DFT results

When LaIr3Si2 (Imma) is calculated with r2SCAN, the reflectivity at 450 nm is 49 %, the reflectivity at 550 nm is 50 %, the reflectivity at 633 nm is 47 % and the reflectivity at 650 nm is 47 %.

When Ni5SnSb (P4/mmm) is calculated with r2SCAN, the reflectivity at 450 nm is 50 %, the reflectivity at 550 nm is 59 %, the reflectivity at 633 nm is 66 % and the reflectivity at 650 nm is 66 %.

We ran r2SCAN on La2Rh2Cu (Immm) and found that its reflectivity at 450 nm is 50 %, its reflectivity at 550 nm is 50 %, its reflectivity at 633 nm is 50 % and its reflectivity at 650 nm is 50 %.

We ran r2SCAN on MoCu5 (P4/mmm) and found that its reflectivity at 450 nm is 55 %, its reflectivity at 550 nm is 61 %, its reflectivity at 633 nm is 70 % and its reflectivity at 650 nm is 71 %.

We ran r2SCAN on YbCr2Si2 (I4/mmm) and found that its reflectivity at 450 nm is 42 %, its reflectivity at 550 nm is 49 %, its reflectivity at 633 nm is 49 % and its reflectivity at 650 nm is 49 %.

When BaPd2Si (P63/mmc) is calculated with r2SCAN, the reflectivity at 450 nm is 46 %, the reflectivity at 550 nm is 44 %, the reflectivity at 633 nm is 57 % and the reflectivity at 650 nm is 60 %.

We ran r2SCAN on AgGa6Al (P-1) and found that its reflectivity at 450 nm is 81 %, its reflectivity at 550 nm is 81 %, its reflectivity at 633 nm is 80 % and its reflectivity at 650 nm is 80 %.

When MgTi (P4/nmm) is calculated with r2SCAN, the reflectivity at 450 nm is 65 %, the reflectivity at 550 nm is 68 %, the reflectivity at 633 nm is 62 % and the reflectivity at 650 nm is 61 %.